Compound, Symmetry, Theory, Unit-cell volume (Z = 1) [Å³]
orthorhombic BrCaCsI2, Pmmm, PET-OMat-S (machine-learned potential), 221.0